Within r²SCAN+U, olivine MnFeSiO4 is found to have a field gradient Vzz (Mn) of 3.07 ×10²¹ V/m², a field gradient's asymmetry (Mn) of 0.77, a quadrupole coupling size (Mn) of 24.5 MHz, a highest NQR line (Mn) of 6.72 MHz, a field gradient Vzz (Fe) of 19.1 ×10²¹ V/m² and a field gradient's asymmetry (Fe) of 0.25.